Calculated properties

We ran r²SCAN on ZnAg5La6 [Immm, orthorhombic] and found that its interband imaginary permittivity ε″ at 0.5 eV is 45, its interband imaginary permittivity ε″ at 0.75 eV is 31, its interband imaginary permittivity ε″ at 1 eV is 23, its interband imaginary permittivity ε″ at 1.25 eV is 20, its interband imaginary permittivity ε″ at 1.5 eV is 17 and its interband imaginary permittivity ε″ at 2 eV is 13.
When SrCa2ScSe4 [P2/m] is calculated with r2SCAN+rVV10, the interband imaginary permittivity ε″ at 3 eV is 0.18 and the interband imaginary permittivity ε″ at 5 eV is 6.3.
We ran r²SCAN on Al2Au4Sr3 [C2/m, monoclinic] and found that its interband imaginary permittivity ε″ at 0.5 eV is 75, its interband imaginary permittivity ε″ at 0.75 eV is 54, its interband imaginary permittivity ε″ at 1 eV is 33, its interband imaginary permittivity ε″ at 1.25 eV is 24, its interband imaginary permittivity ε″ at 1.5 eV is 17 and its interband imaginary permittivity ε″ at 2 eV is 14.
We ran r2SCAN+rVV10 on PtIr3La8Te4 [R-3m, rhombohedral] and found that its interband imaginary permittivity ε″ at 3 eV is 17 and its interband imaginary permittivity ε″ at 5 eV is 9.3.